DFT results

Task: estimate the r2SCAN result for Al4GaSb5O20 (space group C2/m, no. 12).
Answer: volume of the conventional unit cell 618.6 Å³, number of formula units Z 2 and volume per atom 10.31 Å³

Task: estimate the PBEsol result for ScGaY4N6 (space group C2/m, no. 12).
Answer: volume of the conventional unit cell 315.3 Å³ and number of formula units Z 2

Task: estimate the PBEsol result for NiNb (space group P4/mmm, no. 123).
Answer: volume of the conventional unit cell 27.50 Å³ and number of atoms in the cell 2

Q: What does r2SCAN give for Y3Rh2Ge (space group P21/m)?
A: The volume of the conventional unit cell (24 atoms) is 524.9 Å³.

Q: What does rev-vdW-DF2 give for diniobium nitride (space group P-3m1, no. 164)?
A: The volume of the conventional unit cell (Z = 1) is 40.92 Å³.

Q: What does PET-OMat-S+D3(BJ) (machine-learned potential) give for Mo4Te3S5 (space group Cm, no. 8)?
A: The volume of the conventional unit cell is 478.2 Å³ and the number of formula units Z is 2.

Task: estimate the r2SCAN+rVV10 result for BaAuN (space group C2/m).
Answer: volume of the conventional unit cell 285.6 Å³ and number of formula units Z 4

Task: estimate the MACE-MPA-0 (machine-learned potential) result for LiGaIr4O8 (space group F-43m).
Answer: volume of the conventional unit cell 632.8 Å³ and number of formula units Z 4

Task: estimate the PET-OMAD-S (machine-learned potential) result for Al2B6N5P3 (space group P3m1).
Answer: volume of the conventional unit cell (Z = 1) 147.7 Å³ and volume per atom 9.229 Å³

Q: What does PBE+D3(BJ) give for AuLiS (space group P63/mmc, no. 194) (remark: doubtful: it relaxed to a cell whose proportions differ from the given one's by over 8%)?
A: The volume of the conventional unit cell is 102.2 Å³ and the number of atoms in the cell is 6.

Task: estimate the rev-vdW-DF2 result for Cd5Rb (space group P6/mmm, no. 191).
Answer: volume of the conventional unit cell 169.9 Å³ and number of formula units Z 1

Task: estimate the LDA result for RuPdNi2Ge4 (space group Pm).
Answer: volume of the conventional unit cell (8 atoms) 111.0 Å³

Task: estimate the SevenNet-l3i5+D3(BJ) (machine-learned potential) result for rock-salt strontium sulphide.
Answer: volume of the conventional unit cell 214.9 Å³ and number of formula units Z 4

Q: What does r2SCAN give for B4As3P (space group P-43m)?
A: The volume of the conventional unit cell (8 atoms) is 105.2 Å³.

Q: What does PBEsol give for Sr2MnTaO6 (space group Fm-3m) (remark: doubtful)?
A: The volume of the conventional unit cell (40 atoms) is 471.3 Å³.

Q: What does PET-OMAD-S (machine-learned potential) give for Bi5CN4 (space group I4/m)?
A: The volume of the conventional unit cell is 344.7 Å³ and the number of formula units Z is 2.